Simulation summary

Calculations on Cs₂CoF₆ [I4/mmm] with r2SCAN yield a volume of the conventional unit cell (18 atoms) of 352.4 Å³. Calculations on MoSSe [P-6m2] with PET-OMAD-S+D3(BJ) (machine-learned potential) yield a volume of the unit cell (Z = 2) of 104.5 Å³ and a volume per atom of 17.41 Å³. With r2SCAN, we obtain for BaNb₂Ni [P4bm] a unit cell volume of 2292 Å³ and a number of formula units Z of 20. With MACE-MPA-0 (machine-learned potential), we obtain for In₅AlP₃Sb₃ [P3m1] a cell volume (12 atoms) of 357.6 Å³ and a volume per atom of 29.80 Å³. With r2SCAN, we obtain for In5AlAs4Sb2 [Pmm2] a unit-cell volume (Z = 1) of 355.4 Å³. Calculations on FePt [Pm-3m] with r2SCAN (remark: not the ground state) yield a conventional cell volume of 28.36 Å³ and a number of formula units Z of 1. With MS0, we obtain for Pt₂Rh [P3̄m1] a conventional cell volume (Z = 1) of 43.02 Å³ and a volume per atom of 14.34 Å³. Calculations on Pb3Sn3S4Se2 [P3m1] with LDA yield a unit-cell volume of 298.6 Å³ and a number of formula units Z of 1. With r2SCAN, we obtain for Sc₃IrC₄ [C2/m] a unit cell volume (Z = 4) of 371.5 Å³. Calculations on Cs₃Rb₃ZnHg₂Te₃ [Imm2] with PBEsol yield a conventional cell volume (Z = 2) of 965.0 Å³. Calculations on W₂P₃ [P6₃/mmc] with LDA yield a unit cell volume (10 atoms) of 152.6 Å³. Calculations on Cs₂MgPuBr₆ [Fm3̄m] with r²SCAN+rVV10 yield a unit cell volume (40 atoms) of 1401 Å³ and a volume per atom of 35.02 Å³. Calculations on NbNi6Si [Pm-3m] with r2SCAN yield a volume of the conventional unit cell of 360.0 Å³ and a number of atoms in the cell of 32. With r2SCAN, we obtain for NaMgHgSb [F4̄3m] a unit cell volume of 383.1 Å³ and a number of atoms in the cell of 16. With PBEsol, we obtain for CoCuAl₂ [P2₁] a unit cell volume (Z = 2) of 98.66 Å³ and a volume per atom of 12.33 Å³. With HSE06, we obtain for NaInTe₂ [Ibam] a cell volume V (Z = 4) of 513.8 Å³.